Task: estimate the r²SCAN result for Mg4NiSb (Immm).
Answer: permittivity at 633 nm (ε1) -2.9 and permittivity at 633 nm (ε2) 28

Q: What does r²SCAN give for Al12Ca (I4/mmm)?
A: The permittivity at 633 nm (ε1) is -44 and the permittivity at 633 nm (ε2) is 31.

Task: estimate the r²SCAN result for InNb4S8 (F-43m).
Answer: permittivity at 633 nm (ε1) 12 and permittivity at 633 nm (ε2) 3.9

Task: estimate the r²SCAN result for Au3InLa2Zn4 (P-4m2).
Answer: permittivity at 633 nm (ε1) -7.4 and permittivity at 633 nm (ε2) 13

Task: estimate the r²SCAN result for As2HfP2Ti3 (P3m1).
Answer: permittivity at 633 nm (ε1) 1.7 and permittivity at 633 nm (ε2) 21

Q: What does r²SCAN give for Pd6YZn5 (Cmmm)?
A: The permittivity at 633 nm (ε1) is -6.2 and the permittivity at 633 nm (ε2) is 15.

Task: estimate the r²SCAN result for V2CrZn (P4/mmm).
Answer: permittivity at 633 nm (ε1) 3.4 and permittivity at 633 nm (ε2) 41

Task: estimate the r²SCAN result for Sc3Ir2Ag (P4/mmm).
Answer: permittivity at 633 nm (ε1) -6.0 and permittivity at 633 nm (ε2) 12

Q: What does r²SCAN give for Mg2Ag5Au (Pbam)?
A: The permittivity at 633 nm (ε1) is -15 and the permittivity at 633 nm (ε2) is 3.2.

Q: What does r²SCAN give for Al2RhRu (P4/mmm)?
A: The permittivity at 633 nm (ε1) is 3.4 and the permittivity at 633 nm (ε2) is 9.0.

Q: What does r²SCAN give for BaCu2Ga (R-3m)?
A: The permittivity at 633 nm (ε1) is -7.8 and the permittivity at 633 nm (ε2) is 13.

Q: What does r²SCAN give for HfIr5Ta4 (P4/mmm)?
A: The permittivity at 633 nm (ε1) is 13 and the permittivity at 633 nm (ε2) is 14.